Calculated properties

Calculations on I3InLiTl (P21/m, #11) with r2SCAN+rVV10 yield a cell volume V of 480.8 Å³, a number of formula units Z of 2 and a volume per atom of 40.07 Å³. Calculations on Ti4Ta2In (C2/m) with r2SCAN meta-GGA yield a cell volume V (14 atoms) of 255.2 Å³. Calculations on scheelite-type O4SrW with DFT (PBEsol) yield a cell volume V of 347.8 Å³ and a number of atoms in the cell of 24. With PET-MAD-S 1.6 (machine-learned potential), we obtain for InGaAlP3 (Cm) a cell volume V of 264.2 Å³ and a number of atoms in the cell of 12. With CAM-B3LYP, we obtain for KLuS2 (P-3m1, #164) a cell volume V (4 atoms) of 102.1 Å³ and a volume per atom of 25.54 Å³. With r2SCAN+rVV10, we obtain for Rh7Ag (Fm-3m) a cell volume V of 446.3 Å³ and a number of atoms in the cell of 32. With DFT (PBEsol), we obtain for AlCuZn2 (P4mm, #99) a cell volume V (4 atoms) of 54.88 Å³. Calculations on Ni2P (P42/mnm, #136) with r2SCAN meta-GGA yield a cell volume V of 81.51 Å³, a number of atoms in the cell of 6 and a volume per atom of 13.59 Å³. With r2SCAN meta-GGA, we obtain for AlInSe3SrTe (Aem2, #39) a cell volume V (Z = 4) of 861.2 Å³ and a volume per atom of 30.76 Å³. Calculations on F4KTl3 (P4/nmm, #129) with r2SCAN+rVV10 yield a cell volume V of 325.1 Å³, a number of formula units Z of 2 and a volume per atom of 20.32 Å³. Calculations on Nb3Te (Pm-3n) with r2SCAN meta-GGA yield a cell volume V (8 atoms) of 146.0 Å³ and a volume per atom of 18.26 Å³. Calculations on fluorite-type CoSi2 (Fm-3m) with DFT (PBEsol) yield a cell volume V (12 atoms) of 150.0 Å³ and a volume per atom of 12.50 Å³. With SevenNet-0 (machine-learned potential), we obtain for AuO2Y (P63/mmc, #194) a cell volume V of 119.9 Å³ and a number of atoms in the cell of 8. With r2SCAN meta-GGA, we obtain for O5TiW (Cc, #9) a cell volume V of 411.3 Å³, a number of formula units Z of 4 and a volume per atom of 14.69 Å³. With DFT (PBEsol), we obtain for AsIn (P42/mnm, #136) a cell volume V (Z = 4) of 238.4 Å³. With r2SCAN meta-GGA, we obtain for orthorhombic MgGeN2 (Pna21) a cell volume V of 188.2 Å³ and a number of formula units Z of 4. With r2SCAN meta-GGA, we obtain for AuSb (P63/mmc, #194) a cell volume V (Z = 2) of 94.74 Å³ and a volume per atom of 23.68 Å³. Calculations on ZnCd2HgS3Se (Pm) with MS0 yield a cell volume V of 199.7 Å³ and a number of formula units Z of 1. Calculations on Cd3Te4Zn (P-43m, #215) with PET-OMat-S (machine-learned potential) yield a cell volume V (8 atoms) of 276.5 Å³. With MACE-MPA-0 (machine-learned potential), we obtain for FeNi (I41/amd, #141) a cell volume V of 92.03 Å³ and a number of formula units Z of 4. Calculations on GeO8SiSn2 (Immm, #71) with MACE-MPA-0 (machine-learned potential) yield a cell volume V (24 atoms) of 255.6 Å³. With r2SCAN meta-GGA, we obtain for BiF15Zr3 (P-1, #2) a cell volume V (Z = 4) of 1035 Å³ and a volume per atom of 13.62 Å³. Calculations on BaCaO6Ti2 (P4/mmm, #123) with DFT (PBE) yield a cell volume V of 123.6 Å³ and a number of formula units Z of 1. With PBE+U, we obtain for Co3Gd2Zn9 (Cmcm, #63) a cell volume V (56 atoms) of 895.4 Å³.